DFT results

Cu₃Y₃SiGe₂ (P6̄2m) / DFT (PBEsol) / single-crystal elastic constant C33: 194.5 GPa / single-crystal elastic constant C44: 86.86 GPa / isotropic Poisson ratio (VRH): 0.249 / polycrystalline longitudinal elastic wave velocity vl: 5.317 km/s / transverse sound velocity vt of the polycrystalline aggregate: 3.074 km/s / θD^el: 389.2 K
Sc₂SiO₅ (scandium monosilicate) (Cmc2₁) / DFT (r2SCAN) / calculated minimum direct energy gap: 4.635 eV
orthorhombic perovskite USrO₃ / r2SCAN+U / distance between the nearest uranium and oxygen atoms: 2.24 Å / distance between the nearest strontium and oxygen atoms: 2.50 Å
Ni₂ScP₂ (P3̄m1) / DFT (r2SCAN) / shear modulus of elasticity: 56.9 GPa / elastic modulus: 150 GPa / Poisson's ratio ν: 0.32 / crystal density: 5.20 g/cm^3 / B: 139 GPa / universal elastic anisotropy (AU): 0.37
MoAg₂I₄O₁₄ (C2/c) / r2SCAN shifted to the HSE06 gap / long-wavelength refractive index: 2.16 / high-frequency relative permittivity: 4.68 / refractive index n (λ = 589 nm): 2.25 / birefringence in the long-wavelength limit: 0.096 / birefringence at 589 nm: 0.109 / Abbe value: 17
Ag2ZnSiS4 (Pc) / r2SCAN+rVV10 / formation energy per atom: -0.6 eV per atom
Hf2VRu5B2 (P4/mbm) / DFT (r2SCAN) / optical dielectric constant (real part, 633 nm): 14 / optical dielectric constant (imaginary part, 633 nm): 34
tetragonal Sn(100) on top of zinc-blende ZnTe(110) / r2SCAN+rVV10 with HSE06 band edges (remark: this method failed a lab check: a barrier's change between two metals on one substrate) / φBn: 1.33 eV / φBp: 0.70 eV
ZrTe3 (Cmcm) / r2SCAN+rVV10 / imaginary dielectric function ε2 (interband only) at 0.5 eV: 9.5 / imaginary dielectric function ε2 (interband only) at 0.75 eV: 13 / imaginary dielectric function ε2 (interband only) at 1 eV: 17 / imaginary dielectric function ε2 (interband only) at 1.25 eV: 14 / imaginary dielectric function ε2 (interband only) at 1.5 eV: 14 / imaginary dielectric function ε2 (interband only) at 2 eV: 8.0
GaZn₅Zr (P4/mmm) / SevenNet-0 (machine-learned potential) (remark: doubtful: it relaxed to a cell whose proportions differ from the given one's by over 8%) / incompressibility: 79 GPa
γ-InSe (R3m), -2.4% uniaxial strain along [11-20], other dimensions held / HSE06+D3(BJ) / calculated band-gap energy: 1.3 eV [observed: unstrained InSe (γ, R3m): band gap 1.25 eV (single crystal, 298 K, PL peak energy, exfoliated multilayer flake about 20 nm thick, photoluminescence)]
ottemannite ditin trisulfide / r2SCAN+rVV10 / C11: 36.0 GPa / C12: 26.4 GPa / C13: 18.0 GPa / C22: 99.8 GPa / C23: 21.6 GPa / C33: 36.7 GPa